DFT results

compound; symmetry; functional; optical transmission window width above the lowest-energy plasmon [eV]; hyperbolic window width ΔE [eV]; chroma √(a*² + b*²); lightness L*; redness (a*); colour coordinate b*
N5Sc4Ti; I4/mmm; r²SCAN; 0.33; 0.00; 8; 58; -6; -5